{"compound": "Sr5Bi2Te2S6", "space_group": "P-3m1", "system": "light: sun, lifetime: 1, gap: G0W0, bands: semilocal", "method": "AMSET (on r2SCAN's bands)", "mobility of electrons in the cell [cm²/(V s)]": 106.0, "mobility of holes in the cell [cm²/(V s)]": 16.3}